crystal & symmetry & theory & result \\
\hline
Ba$_2$Lu$_2$O$_5$ & P4/mmm & r2SCAN+D4 & cell volume 153.5 Å³; number of atoms in the cell 9 \\
beta-MnO2 & P42/mnm & PET-OMat-S (machine-learned potential) & unit cell volume (Z = 2) 58.58 Å³ \\